DFT results

KLuCr<sub>2</sub>O<sub>8</sub> [P-3m1, No. 164]
functional: r2SCAN meta-GGA
in-plane (ab) electron effective mass: 1.9 m_0
electron mass parallel to the c-axis: 11 m_0

Rb<sub>2</sub>AuSb [Cmcm, No. 63]
functional: r²SCAN+rVV10
electron mass parallel to the c-axis: 0.26 m_0
effective electron mass in the a direction: 0.56 m_0
effective electron mass in the b direction: 0.66 m_0

RbSrZnBr5 [C2/c]
functional: r²SCAN+rVV10
effective electron mass in the b direction: 0.39 m_0
m<sub>e</sub>* at 13° from the (100) plane normal: 0.40 m_0
electron m* at 13° relative to the c axis: 0.45 m_0

BaCrPuN<sub>4</sub> [P-1, No. 2]
functional: r2SCAN meta-GGA
effective electron mass at 14° to the [1−10] direction: 4.0 m_0
effective electron mass at 13° to the [110] direction: 14 m_0

Na<sub>2</sub>LaBiO<sub>4</sub> [P2/m, No. 10]
functional: r2SCAN meta-GGA
effective electron mass in the b direction: 0.28 m_0
m<sub>e</sub>* at 3° from the (100) plane normal: 0.71 m_0
electron m* at 3° relative to the c axis: 0.96 m_0

Rb<sub>2</sub>KTiOF<sub>5</sub> [I4mm, No. 107]
functional: r2SCAN meta-GGA
in-plane (ab) electron effective mass: 14 m_0

SmCoH<sub>6</sub> [R-3m, No. 166]
functional: r2SCAN meta-GGA
in-plane (ab) electron effective mass: 0.66 m_0
electron mass parallel to the c-axis: 0.69 m_0

CrVO<sub>2</sub>Cl<sub>2</sub> [Pmm2, No. 25]
functional: r²SCAN+U+rVV10
effective electron mass in the b direction: 3.5 m_0
effective electron mass in the a direction: 3.6 m_0
electron mass parallel to the c-axis: 32 m_0

CsNaVSe<sub>3</sub> [Cmcm, No. 63]
functional: r²SCAN+rVV10
electron mass parallel to the c-axis: 0.61 m_0
effective electron mass in the b direction: 4.2 m_0
effective electron mass in the a direction: 6.6 m_0

La<sub>2</sub>SnI<sub>8</sub> [C2/m, No. 12]
functional: r²SCAN+rVV10
effective electron mass in the b direction: 1.3 m_0
electron mass parallel to the c-axis: 2.1 m_0
conduction-band effective mass along the bc-plane normal: 4.1 m_0

NaScVF6 [P42nm]
functional: r²SCAN+U
in-plane (ab) electron effective mass: 8.9 m_0
electron mass parallel to the c-axis: 13 m_0

Tl<sub>2</sub>MgF<sub>8</sub> [C2/m, No. 12]
functional: r2SCAN meta-GGA
effective electron mass at 5° to the [10−1] direction: 0.46 m_0
effective electron mass in the b direction: 0.48 m_0
electron effective mass at 29° from c*: 0.54 m_0

Na<sub>3</sub>Tm<sub>2</sub>BiTe<sub>6</sub> [C2/m, No. 12]
functional: r²SCAN+rVV10
effective electron mass at 8° to the [101] direction: 0.66 m_0
effective electron mass in the b direction: 0.96 m_0
effective electron mass at 10° to the [10−1] direction: 0.99 m_0

C<sub>6</sub>H<sub>16</sub>Cl<sub>2</sub>N<sub>2</sub> [P2<sub>1</sub>/c, No. 14]
functional: r²SCAN+rVV10
electron m* at 16° relative to the a axis: 0.88 m_0
effective electron mass in the b direction: 2.0 m_0
electron effective mass at 16° from c*: 2.0 m_0

BaPbSiS<sub>4</sub> [P2<sub>1</sub>/m, No. 11]
functional: r²SCAN+rVV10
effective electron mass in the a direction: 0.29 m_0
out-of-plane (⊥ ab) electron effective mass m*: 0.58 m_0
effective electron mass in the b direction: 0.92 m_0

Ca<sub>2</sub>MnPtO<sub>6</sub> [C2/m, No. 12]
functional: r²SCAN+U
electron m* at 14° relative to the c axis: 1.1 m_0
effective electron mass in the b direction: 1.2 m_0
m<sub>e</sub>* at 14° from the (100) plane normal: 1.6 m_0

Na<sub>3</sub>RhH<sub>4</sub> [Cmcm, No. 63]
functional: r2SCAN meta-GGA
effective electron mass in the a direction: 0.17 m_0
effective electron mass in the b direction: 0.88 m_0
electron mass parallel to the c-axis: 1.1 m_0

NaBi3O4Br2 [Amm2]
functional: r2SCAN meta-GGA
effective electron mass in the b direction: 0.37 m_0
effective electron mass in the a direction: 0.39 m_0
electron mass parallel to the c-axis: 3.5 m_0

CoC34O4 [R-3m]
functional: r²SCAN+rVV10
in-plane (ab) electron effective mass: 3.5 m_0
electron mass parallel to the c-axis: 3.2 m_0

CsRbNa<sub>2</sub>Cl<sub>4</sub> [P2/m, No. 10]
functional: r²SCAN+rVV10
effective electron mass in the b direction: 0.42 m_0
effective electron mass in the a direction: 0.42 m_0
out-of-plane (⊥ ab) electron effective mass m*: 0.47 m_0

InCrMo<sub>2</sub>O<sub>8</sub> [P-3m1, No. 164]
functional: r²SCAN+U
in-plane (ab) electron effective mass: 1.4 m_0
electron mass parallel to the c-axis: 22 m_0

Li<sub>4</sub>BeO<sub>3</sub> [Cc, No. 9]
functional: r2SCAN meta-GGA
electron m* at 3° relative to the c axis: 0.51 m_0
effective electron mass in the b direction: 0.75 m_0
m<sub>e</sub>* at 3° from the (100) plane normal: 0.79 m_0

PbTiO<sub>3</sub> [C2/m, No. 12]
functional: r²SCAN+rVV10
electron m* at 11° relative to the c axis: 0.42 m_0
effective electron mass in the b direction: 0.62 m_0
m<sub>e</sub>* at 11° from the (100) plane normal: 1.8 m_0

NdCrS<sub>3</sub> [Pnma, No. 62]
functional: r2SCAN meta-GGA
effective electron mass in the b direction: 0.36 m_0
effective electron mass in the a direction: 0.56 m_0
electron mass parallel to the c-axis: 0.82 m_0

Cs<sub>3</sub>Cd<sub>2</sub>GeBr<sub>9</sub> [P-3m1, No. 164]
functional: r²SCAN+rVV10
in-plane (ab) electron effective mass: 0.26 m_0
electron mass parallel to the c-axis: 0.24 m_0

Cs5AsP4S12 [P42/m]
functional: r²SCAN+rVV10
in-plane (ab) electron effective mass: 12 m_0
electron mass parallel to the c-axis: 1.9 m_0

CuP<sub>10</sub> [P-1, No. 2]
functional: r²SCAN+rVV10
effective electron mass at 3° to the [01−1] direction: 0.40 m_0
effective electron mass at 10° to the [1−1−1] direction: 0.64 m_0
electron m* at 4° relative to the a axis: 1.2 m_0

K2MnGeF6 [R-3]
functional: r²SCAN+U
in-plane (ab) electron effective mass: 1.0 m_0
electron mass parallel to the c-axis: 3.7 m_0

Na2Sb5O3(SCN)2F9 [P-1]
functional: r²SCAN+rVV10
effective mass of electrons at an angle of 12° to the crystallographic b axis: 2.2 m_0
m<sub>e</sub>* at 16° from the (100) plane normal: 5.7 m_0
electron m* at 16° relative to the c axis: 23 m_0

Cs<sub>2</sub>LiPaSe<sub>4</sub> [P2/m, No. 10]
functional: r²SCAN+rVV10
effective electron mass in the b direction: 3.2 m_0
m<sub>e</sub>* along [101]: 20 m_0

SrIn<sub>2</sub>Se<sub>4</sub> [I422, No. 97]
functional: r²SCAN+rVV10
in-plane (ab) electron effective mass: 0.51 m_0
electron mass parallel to the c-axis: 0.17 m_0

Na<sub>2</sub>Th(PO<sub>4</sub>)<sub>2</sub> [C2/c, No. 15]
functional: r2SCAN meta-GGA
effective electron mass at 4° to the [101] direction: 49 m_0